First-principles data

triclinic RbKSe2O8F2 in P1, No. 1, -2% biaxial strain in the (010) plane by DFT-r2SCAN → longest Rb bond length in the first coordination shell 3.121 Å, strain perpendicular to the (010) plane 1.879 %